Computed values

crystal  space group  method  result
ordered Cd₀.₁₂₅Hg₀.₃₇₅Zn₀.₅Se  No. 156  CAM-B3LYP+SOC  unit cell volume 418.6 Å³; number of atoms in the cell 16
Mg3Sc2Si3O12  Ia-3d  DFT-r2SCAN  unit cell volume (160 atoms) 1664 Å³
ordered Ga₂Si₁.₅Ge₀.₅O₇  No. 166  DFT-PBEsol  unit cell volume (hexagonal axes) 597.2 Å³; number of atoms in the cell 66
AlAsSZn  No. 156  r²SCANh  unit cell volume 85.08 Å³; number of atoms in the cell 4